DFT results

compound	space group	method	result
Cu4Cd4AsP3	P-43m	PBE	unit-cell volume 224.6 Å³; number of atoms in the cell 12; volume per atom 18.72 Å³
orthorhombic Al6P2AsSb3	Pmm2, #25	PET-OMAD-S (machine-learned potential)	unit-cell volume (Z = 1) 298.8 Å³
triclinic Si3GeN4O2	P1, #1	PBEsol	unit-cell volume 124.0 Å³; number of formula units Z 1
SrAg	R-3m	PBEsol	unit-cell volume (hexagonal axes, 12 atoms) 421.2 Å³
rhombohedral ZnMg3Si2O8	R-3m, #166	PET-OMAD-S (machine-learned potential)	unit-cell volume (hexagonal axes) 399.1 Å³; number of formula units Z 3; volume per atom 9.502 Å³
orthorhombic Al4GaP2As3	Imm2, #44	PET-OMat-S (machine-learned potential)	unit-cell volume 449.0 Å³; number of formula units Z 2
rhombohedral Al5Cd6NaAs4S8	R3m, #160	r²SCAN+rVV10	unit-cell volume (hexagonal axes) 1710 Å³; number of formula units Z 3
tetragonal Sn2AgLa2	P4/mbm, #127	r2SCAN	unit-cell volume (10 atoms) 292.2 Å³
tetragonal NbBiSr2O6	I4/m, #87	MACE-MPA-0+D3(BJ) (machine-learned potential)	unit-cell volume (20 atoms) 301.3 Å³
KICl2	R-3m	r2SCAN	unit-cell volume (hexagonal axes) 501.0 Å³; number of formula units Z 3
monoclinic V2WHfSi4	Pm, #6	PBEsol	unit-cell volume (Z = 1) 113.9 Å³
Cu4ZrS4	I-42m	r²SCAN+SOC	unit-cell volume (18 atoms) 330.3 Å³
La3GeN	Pnma	r2SCAN	unit-cell volume 512.6 Å³; number of formula units Z 4; volume per atom 25.63 Å³
CsZn4P3	R-3m	r²SCAN+rVV10	unit-cell volume (hexagonal axes, Z = 3) 504.7 Å³; volume per atom 21.03 Å³
rhombohedral MoW4	R-3m, #166	PBEsol	unit-cell volume (hexagonal axes) 234.6 Å³; number of formula units Z 3
rhombohedral ZnPbS2	R3m, #160	rev-vdW-DF2	unit-cell volume (hexagonal axes, 12 atoms) 314.9 Å³
rhombohedral cesium strontium trifluoride	R-3c, #167	PET-MAD-S 1.6 (machine-learned potential)	unit-cell volume (hexagonal axes, 30 atoms) 645.6 Å³
W2MoN3	P-6m2	r2SCAN	unit-cell volume 61.08 Å³; number of formula units Z 1
Hf5Au4Al	P4/n	PBE	unit-cell volume (Z = 2) 391.6 Å³
rhombohedral Ga2YScN4	R3m, #160	MACE-MPA-0 (machine-learned potential)	unit-cell volume (hexagonal axes, Z = 3) 273.0 Å³
orthorhombic AuP	Imma, #74	PBEsol	unit-cell volume (Z = 4) 159.5 Å³
cubic Sn4Au3AgSb4	P-43m, #215	PBEsol	unit-cell volume (Z = 1) 305.4 Å³
orthorhombic Tb2TeS2	Immm, #71	r²SCAN+rVV10	unit-cell volume 301.5 Å³; number of formula units Z 2
trigonal TaMgSbO6	P3, #143	r²SCAN+rVV10	unit-cell volume (54 atoms) 612.4 Å³